Calculated properties

SnZnCu₂Se₄ [#25] by DFT (PBE) => cell volume V 192.5 Å³, number of atoms in the cell 8
CoBaNaH₆ [#216] by r2SCAN meta-GGA => volume of the conventional unit cell (36 atoms) 433.8 Å³
VPaRbO₅ [#15] by r2SCAN meta-GGA => unit cell volume 548.8 Å³, number of formula units Z 4, volume per atom 17.15 Å³
Rb2WNF5 [Cm] by r2SCAN meta-GGA => unit cell volume 307.6 Å³, number of atoms in the cell 18, volume per atom 17.09 Å³
Ag2Ga2SeS3 [C2] by DFT (PBEsol) => unit-cell volume 351.5 Å³, number of formula units Z 2
Sc₃As₂S [#71] by r2SCAN meta-GGA => volume of the conventional unit cell 235.4 Å³, number of formula units Z 2, volume per atom 19.62 Å³
YSc3O6 [P21/m] by SCAN => cell volume 229.0 Å³, number of formula units Z 2
Li8TiO6 [R-3] by DFT-LDA => volume of the conventional unit cell (hexagonal axes) 358.5 Å³, number of atoms in the cell 45
SnRh₂Ce [#38] by r2SCAN meta-GGA => unit cell volume (8 atoms) 154.5 Å³
Ti₂SrCaO₆ [#123] by DFT-LDA => volume of the conventional unit cell 112.9 Å³, number of atoms in the cell 10
As₂TeS₂ [#2] by r²SCAN+rVV10 => conventional cell volume 1712 Å³, number of atoms in the cell 60
Ga₂Rh₃Ca [#191] by DFT (PBEsol) => unit cell volume (Z = 1) 101.0 Å³
Mn₂Sr₂OTe₂F₂ [#139] by SevenNet-l3i5 (machine-learned potential) => cell volume (Z = 2) 372.1 Å³
Hg₈Mg₂S₂Te₇Se [#6] by PET-MAD-S 1.6 (machine-learned potential) => unit cell volume (20 atoms) 650.4 Å³
Ga₂CuTe₄ [#111] by HSE06 hybrid DFT => volume of the conventional unit cell 207.0 Å³, number of formula units Z 1
CsAuO2 [C2/m] by DFT (PBEsol) => cell volume (Z = 2) 162.4 Å³
Sn₅In₃Li₃ [#111] by r²SCAN+rVV10 => unit cell volume 296.7 Å³, number of formula units Z 1, volume per atom 26.97 Å³
Al₂Au₂TeSe₃ [#5] by r²SCAN+rVV10 => volume of the unit cell (16 atoms) 400.0 Å³, volume per atom 25.00 Å³
AlCrGe [#22] by r2SCAN meta-GGA => unit-cell volume (24 atoms) 347.5 Å³
CdS [#154] by r²SCAN+rVV10 (remark: doubtful) => volume of the unit cell 120.5 Å³, number of atoms in the cell 6, volume per atom 20.09 Å³
Nb₂NiN₄ [#12] by r2SCAN meta-GGA => volume of the conventional unit cell (14 atoms) 183.0 Å³
Mo₂NbNaSe₃ [#11] by r2SCAN meta-GGA => unit cell volume (Z = 2) 307.9 Å³, volume per atom 21.99 Å³
HfCr3N4 [Pm-3m] by DFT (PBEsol) (remark: not the ground state) => cell volume V 76.82 Å³, number of formula units Z 1
Ta₂S [#13] by r2SCAN meta-GGA => cell volume V (Z = 6) 315.7 Å³, volume per atom 17.54 Å³